DFT results

At the PBEsol level, bismuth copper oxytelluride (BiCuOTe) (space group P4/nmm) shows a lowest optical phonon at the zone centre (negative if imaginary) of 49.90 cm⁻¹, a mean linear thermal expansion coefficient at 300 K of 19.90 10⁻⁶/K, a mean Grüneisen parameter at 300 K of 2.230, a heat capacity at constant pressure at 300 K of 97.72 J/(mol K) and an entropy at 298.15 K of 159.32 J/(mol K).